Computed values

1. Ti3MoC3N (#8): r²SCAN conventional cell volume 160.0 Å³, number of atoms in the cell 16
2. InGaS3 (P61): GGA-PBEsol conventional cell volume 696.2 Å³, number of atoms in the cell 30
3. Sn7Ge6PbSi2 (#6): SevenNet-l3i5 (machine-learned potential) conventional cell volume 467.9 Å³, number of atoms in the cell 16
4. PuHBr2 (#194): r2SCAN+rVV10 conventional cell volume 187.3 Å³, number of atoms in the cell 8
5. SrRhGe2Si (#107): DFT-LDA conventional cell volume 185.5 Å³, number of atoms in the cell 10
6. Sc3Rh7P4 (scandium rhodium phosphide) (#12): r²SCAN conventional cell volume (Z = 2) 409.9 Å³, volume per atom 14.64 Å³
7. YAuO2 (yttrium gold oxide) (#194): GGA-PBEsol conventional cell volume (8 atoms) 129.3 Å³, volume per atom 16.17 Å³
8. Sr2TmNbO6 (strontium thulium niobium oxide) (#44): r²SCAN conventional cell volume (20 atoms) 284.4 Å³
9. ScGaO3 (scandium gallium oxide) (#15): r²SCAN conventional cell volume 470.1 Å³, number of atoms in the cell 40
10. CrVS3 (P21/m): r²SCAN conventional cell volume (10 atoms) 174.3 Å³, volume per atom 17.43 Å³
11. PbHg2Zn2Se5 (R3m): GGA-PBEsol conventional cell volume (hexagonal axes) 826.8 Å³, number of atoms in the cell 30, volume per atom 27.56 Å³
12. Co2B6O9F3(NO3) (#146): r2SCAN+U+rVV10 conventional cell volume (hexagonal axes, 72 atoms) 717.8 Å³
13. La2Pd2Si (lanthanum palladium silicide) (#71): r²SCAN conventional cell volume (10 atoms) 223.1 Å³, volume per atom 22.31 Å³
14. CuAl5 (P4/mmm): r²SCAN conventional cell volume 89.86 Å³, number of formula units Z 1
15. K2NaGaP2 (potassium sodium gallium phosphide) (#72): r2SCAN+rVV10 conventional cell volume (Z = 4) 597.6 Å³
16. Ge3SSeTe (#8): GGA-PBE conventional cell volume (Z = 2) 293.2 Å³, volume per atom 24.43 Å³